Simulation summary

tetragonal InGaSb$_2$(100) [zincblende (110)] with a bcc Nb(110) overlayer
functional: r²SCAN+rVV10
shortest distance across: 2.70 Å
interface dipole: 0.61 eV

MnRu2 [C2/m]
functional: r2SCAN meta-GGA
plasma frequency: 3.46 eV
rms Fermi velocity: 2.91 ×10⁵ m/s
resistivity times mean free path: 13.3 ×10⁻¹⁶ Ω m²
lowest plasma frequency: 2.64 eV
highest plasma frequency: 4.21 eV
resistivity times mean free path along best axis: 9.54 ×10⁻¹⁶ Ω m²

BaCaZnAs$_2$ [Cmc2$_1$], evaluated at temperature T = 600 K
functional: r²SCAN+rVV10
median free path (heat carriers): 14 nm
median speed (heat carriers): 2.1 km/s
median lifetime (heat carriers): 5.5 ps

SmAuGe [P6$_3$mc]
functional: r2SCAN meta-GGA
absorption of a small sphere in water (400 to 700 nm): 17 μm²/μm³
absorption of a small sphere in water (700 to 1350 nm): 1.6 μm²/μm³

Cu2InGaO4 [P-3m1]
functional: HSE06 hybrid DFT
calculated band gap: 1.87 eV

RhPt$_5$Cu$_4$ [P4/mmm]
functional: HISS
density of states within about 0.2 eV of the Fermi level: 0.417 states/eV per atom

Hf$_2$AlB$_6$ [P6/mmm]
functional: MACE-MPA-0 (machine-learned potential)
remark: without LO-TO splitting
highest zone-center phonon: 683 cm-1

YbCoC2 [Amm2]
functional: r2SCAN meta-GGA
colour CIELAB (L*): 68
colour CIELAB (a*): 4
colour CIELAB (b*): 2
colour CIELAB (C*): 5

Y$_2$PdAg [P4/mmm]
functional: HSE06 hybrid DFT
lowest optical phonon at the zone centre (negative if imaginary): 81.08 cm⁻¹

ZnCd₃Hf₁₁Mg₆CsB₃₀ [P31m]
functional: r2SCAN meta-GGA
formation energy: -0.68 eV/atom

C₇H₁₆AgN₃O₄ [P-1]
functional: r²SCAN+rVV10
mean Bader charge (Ag): 0.51 e
mean Bader charge (C): 0.23 e
mean Bader charge (O): -0.73 e
mean Bader charge (N): -0.45 e
mean Bader charge (H): 0.13 e

Ba$_2$Zn$_3$In$_4$Ge [P$\bar{4}$m2]
functional: r2SCAN meta-GGA
mean Bader basin volume (Ba): 28.1 Å³
mean Bader basin volume (Zn): 21.8 Å³
mean Bader basin volume (In): 27.5 Å³
mean Bader basin volume (Ge): 26.3 Å³

CaBr$_2$·4H$_2$O [P$\bar{1}$]
functional: r²SCAN+rVV10
elastic constant (C24): -3.0 GPa
elastic constant (C25): 1.7 GPa
elastic constant (C26): -0.8 GPa
elastic constant (C34): -1.5 GPa
elastic constant (C35): -1.2 GPa
elastic constant (C36): -2.3 GPa

Ca$_2$InGaAs$_2$ [P4mm], external pressure of 3 GPa
functional: SevenNet-0 (machine-learned potential)
volume: 25.1 Å³/atom

Sr2CaPd4As3 [P-4m2]
functional: r2SCAN meta-GGA
calculated band gap: 0.00 eV

Nb2PtSi2 [Immm]
functional: HSE06 hybrid DFT
remark: without LO-TO splitting
highest zone-center phonon: 518 cm-1